Calculated properties

Compound & Symmetry & Method & Mean net atomic charge of Ag from Bader analysis [e] & Mean net atomic charge of I from Bader analysis [e] \\
\hline
AgI4 & P1 & r²SCAN+rVV10 & 0.35 & -0.09 \\